Computed values

interface between Pt(111) and baddeleyite-structured HfO2(111)
functional: r2SCAN+rVV10
remark: this method failed a lab check: a work of adhesion's change between two substrates
work of separation: 1.23 J/m2
min(W_sep, 2γ_metal): 1.23 J/m2
wetting angle: 115 degrees

interface between In(101) and La-terminated La2SiO5(010)
functional: r2SCAN+rVV10
remark: this method failed a lab check: a work of adhesion's change between two substrates
work of separation: 0.67 J/m2
min(W_sep, 2γ_metal): 0.67 J/m2
wetting angle: 73 degrees

BeO(11-20)/RbCl(110) interface
functional: r2SCAN+rVV10
work of separation: 0.40 J/m2
shortest interatomic distance across the interface: 2.27 Å
interface dipole potential: 1.20 eV

HoRh(110)/Ga4GeO8(201) interface
functional: r2SCAN+rVV10
remark: this method failed a lab check: work of separation
work of separation: 2.57 J/m2

R-3m Sb2Te3(0001) on C2/c Ta2O5(100)
functional: r2SCAN+rVV10
work of separation: 0.29 J/m2
shortest interatomic distance across the interface: 3.11 Å
interface dipole potential: -0.04 eV

BaCu2Se2(001)/YF3(010) interface
functional: r2SCAN+rVV10
work of separation: 0.45 J/m2
shortest interatomic distance across the interface: 2.64 Å
interface dipole potential: -0.58 eV

CoSi2(111)/TiSb2(101) interface
functional: r2SCAN+rVV10
work of separation: 1.95 J/m2
shortest interatomic distance across the interface: 2.53 Å
contact potential difference Φ(CoSi2) − Φ(TiSb2): 0.862 eV

InGaAs2(100) [zincblende (110)]/Cu2HgSiTe4(001) interface
functional: r2SCAN+rVV10
work of separation: 0.50 J/m2
shortest interatomic distance across the interface: 2.32 Å
interface dipole potential: 0.00 eV

MgS(100)/GdNbO4(110) interface, lattice match 2
functional: r2SCAN+rVV10
work of separation: 0.760 J/m2
shortest interatomic distance across the interface: 2.04 Å
interface dipole potential: 1.34 eV

GaP(110)/MgSiN2(010) interface
functional: r2SCAN+rVV10
work of separation: 1.16 J/m2
shortest interatomic distance across the interface: 1.80 Å
interface dipole potential: 0.821 eV

hexagonal Co(0001)/KNdTe2(0001) interface
functional: r2SCAN+rVV10
remark: this method failed a lab check: work of separation
work of separation: 0.36 J/m2

Fm-3m HfN(100) on P42/mnm MgF2(100)
functional: r2SCAN+rVV10
remark: this method failed a lab check: work of separation
work of separation: 0.866 J/m2

Lu2WO6(100)/Si(110) interface, lattice match 3
functional: r2SCAN+rVV10
work of separation: 1.67 J/m2
shortest interatomic distance across the interface: 1.67 Å
interface dipole potential: -1.16 eV

In(101)/Ba2ZnN2(110) interface
functional: r2SCAN+rVV10
remark: this method failed a lab check: work of separation
work of separation: 0.916 J/m2

R-3 NiTiO3(0001) on F-43m ZnTe(111)B
functional: r2SCAN+rVV10
work of separation: 1.09 J/m2
shortest interatomic distance across the interface: 1.99 Å
interface dipole potential: -1.12 eV

Hf(10-11)/B4C(010) interface
functional: r2SCAN+rVV10
remark: this method failed a lab check: work of separation
work of separation: 5.23 J/m2

P-6m2 GaSe(0001) on P63/mmc MoS2(0001)
functional: r2SCAN+rVV10
work of separation: 0.265 J/m2
shortest interatomic distance across the interface: 3.54 Å
interface dipole potential: -0.0799 eV

CaS(100)/ScF3(100) interface
functional: r2SCAN+rVV10
work of separation: 0.87 J/m2
shortest interatomic distance across the interface: 2.22 Å
interface dipole potential: -2.08 eV

Sb2Te3(0001)/CdF2(111) interface
functional: r2SCAN+rVV10
work of separation: 0.31 J/m2
shortest interatomic distance across the interface: 3.04 Å
interface dipole potential: -0.51 eV

interface between TiN(001) and V-terminated V2AlC(0001)
functional: r2SCAN+rVV10
work of separation: 3.11 J/m2
min(W_sep, 2γ_metal): 3.11 J/m2
wetting angle: 42 degrees
metal–substrate distance: 2.02 Å

I-42d AgInS2(101) on I-42d CdSnP2(101), fit 2
functional: r2SCAN+rVV10
work of separation: 0.93 J/m2
shortest interatomic distance across the interface: 2.11 Å
interface dipole energy: 0.79 eV

BaMoO3(100)/AlSb(100) interface
functional: r2SCAN+rVV10
remark: this method failed a lab check: work of separation
work of separation: 1.17 J/m2

SiO2(001) (P41212)/ferroelectric orthorhombic HfO2(100) interface
functional: r2SCAN+rVV10
work of separation: 3.21 J/m2
shortest interatomic distance across the interface: 1.64 Å
interface dipole potential: 1.33 eV

CuCl(100)/HoN(100) interface
functional: r2SCAN+rVV10
work of separation: 1.19 J/m2
shortest interatomic distance across the interface: 1.90 Å
interface dipole potential: 1.64 eV